First-principles data

Task: estimate the DFT-r2SCAN result for Fe6 Ge6 U1 (P6/mmm, hexagonal).
Answer: net magnetic moment μ 1.23 μB/atom

Q: What does DFT-r2SCAN give for Bi1 Pt6 Zn1 (P4/mmm, tetragonal)?
A: The interband part of Im ε(ω) at a photon energy of 3 eV is 22 and the interband part of Im ε(ω) at a photon energy of 5 eV is 6.7.

Task: estimate the r2SCAN with HSE06 band edges result for V on Sn's site in Cu2ZnSnS4 (I-4).
Answer: ZPL (h⁺ capture at q = -1) 0.81 eV, Franck-Condon shift d$_{FC}$ for capture of a hole by a center of charge -1 0.07 eV, peak emission energy E$_{em}$ for hole capture at charge -1 (if radiative) 0.74 eV and luminescence band width at 300 K for capture of a hole by the defect with charge -1 0.15 eV

Q: What does r2SCAN+rVV10 shifted to the HSE06 gap give for CsK2BP2 (C2/c)?
A: The refractive index extrapolated to infinite wavelength is 2.17, the high-frequency dielectric constant is 4.70, the RI at 589 nm is 2.41, the birefringence Δn at long wavelengths is 0.603, the refractive-index anisotropy at 589 nm is 0.942 and the photon energy hν at the 1 per micron onset of direct absorption is 2.83 eV.

Q: What does HSE06+SOC give for CB electrons in Cl1 In1 S4 Sb2 (C2/m, monoclinic)?
A: The peak thermoelectric power factor per relaxation time at 300 K is 11 ×10¹⁰ W/(m K² s), the peak thermoelectric power factor per relaxation time at 600 K is 18 ×10¹⁰ W/(m K² s) and the peak thermoelectric power factor per relaxation time at 900 K is 22 ×10¹⁰ W/(m K² s).

Q: What does DFT-r2SCAN give for SrHf2Pt2 (I4/mmm)?
A: The K$_0$ is 106 GPa.

Task: estimate the HSE06+SOC result for electrons in LaCuW2O8 (P-1).
Answer: thermopower at 900 K for a doping level of 1e+18 cm⁻³ -739 uV/K, thermopower at 900 K for a doping level of 1e+19 cm⁻³ -541 uV/K, thermopower at 900 K for a doping level of 1e+20 cm⁻³ -343 uV/K and thermopower at 900 K for a doping level of 1e+21 cm⁻³ -150 uV/K

Task: estimate the DFT-r2SCAN result for Pd5Ag4Zn (P4/mmm).
Answer: reflectance (λ = 450 nm) 51 %, reflectance (λ = 550 nm) 56 %, reflectance (λ = 633 nm) 58 % and reflectance (λ = 650 nm) 59 %

Q: What does DFT-r2SCAN give for N2 O1 Ti2 (P1, triclinic)?
A: The energy above the ground-state hull is 64 meV per atom, the E$_{coh}$ is 6.49 eV atom⁻¹ and the ρ is 4.43 g cm⁻³.

Task: estimate the DFT-HSE06 result for Be substituting for Ga or In at the In$_{0.5}$Ga$_{0.5}$As/InP(001) interface (areal density 1.43 × 10¹⁴ cm⁻²).
Answer: E$_{seg}$ (relative to bulk InP) -0.31 eV, E$_{seg}$ (relative to bulk In$_{0.5}$Ga$_{0.5}$As) 0.02 eV and impurity energy difference (In$_{0.5}$Ga$_{0.5}$As bulk minus InP bulk) -0.32 eV

Task: estimate the r2SCAN+U shifted to the HSE06 gap result for Co1 O14 S2 Te2 Y2 (P$\bar{1}$, triclinic).
Answer: refractive index extrapolated to infinite wavelength 1.82, high-frequency dielectric constant 3.29, RI at 589 nm 1.84, birefringence Δn at long wavelengths 0.084, refractive-index anisotropy at 589 nm 0.093 and reciprocal dispersive power 43

Q: What does DFT-r2SCAN give for Hf3 Se4 (P6$_3$/m, hexagonal)?
A: The principal EFG component V$_{zz}$ at the Hf site is 9.14 ×10²¹ V/m², the Hf-site field-gradient asymmetry parameter is 0.67, the Hf quadrupolar coupling magnitude is 745 MHz and the max. NQR freq. (Hf) is 152 MHz.